formula, space group, functional, ⟨ε_2^inter⟩ (800–2500 nm)
Ru4 Sc1 Ta3, "Pmmm, No. 47", r2SCAN, 28